{"formula": "Sr2YInTe5", "sg": "Cmc2_1, orthorhombic", "xc": "PET-OMAD-S (machine-learned potential)", "unit cell volume [Å³]": 1181, "number of formula units Z": 4}
{"formula": "MgCd4ZnS6", "sg": "Pm, monoclinic", "xc": "LDA", "cell volume (Z = 1) [Å³]": 272.4, "volume per atom [Å³]": 22.70}
{"formula": "YScSe2", "sg": "Cm, monoclinic", "xc": "PBEsol", "unit cell volume [Å³]": 171.7, "number of formula units Z": 2}
{"formula": "Nb2CuCS2", "sg": "P3m1, trigonal", "xc": "TM", "conventional cell volume (6 atoms) [Å³]": 86.67}
{"formula": "TaMo3SSe7", "sg": "Pm", "xc": "rev-vdW-DF2", "volume of the conventional unit cell [Å³]": 246.0, "number of formula units Z": 1, "volume per atom [Å³]": 20.50}
{"formula": "Sc3Fe2Cu", "sg": "P4/mmm", "xc": "MACE-MPA-0 (machine-learned potential)", "unit cell volume [Å³]": 96.42, "number of atoms in the cell": 6}
{"formula": "SnGe3", "sg": "P3m1, trigonal", "xc": "GFN1-xTB (tight binding)", "unit cell volume [Å³]": 210.1, "number of formula units Z": 2, "volume per atom [Å³]": 26.27}
{"formula": "Ir3Zn7", "sg": "C2/m, monoclinic", "xc": "MACE-MPA-0 (machine-learned potential)", "cell volume V (Z = 2) [Å³]": 282.1}
{"formula": "TiBi2RuO6", "sg": "R3, rhombohedral", "xc": "PBEsol", "cell volume V (hexagonal axes) [Å³]": 355.2, "number of atoms in the cell": 30, "volume per atom [Å³]": 11.84}
{"formula": "Ti2SnC MAX phase", "sg": "P63/mmc", "xc": "r²SCANh", "volume of the conventional unit cell (Z = 2) [Å³]": 118.2}
{"formula": "Nb3Re3Si2P", "sg": "P-62m, hexagonal", "xc": "PBE", "unit cell volume [Å³]": 135.1, "number of atoms in the cell": 9, "volume per atom [Å³]": 15.01}
{"formula": "CuRhTe2", "sg": "P-3m1, trigonal", "xc": "r²SCAN+rVV10", "cell volume V [Å³]": 80.40, "number of atoms in the cell": 4}